[r2SCAN+U] triclinic O9Ti5 (P1): elastic constant (C24) = -4.2 GPa, elastic constant (C25) = -5.0 GPa, elastic constant (C26) = -1.6 GPa, elastic constant (C34) = -18.2 GPa, elastic constant (C35) = 6.1 GPa, elastic constant (C36) = -16.5 GPa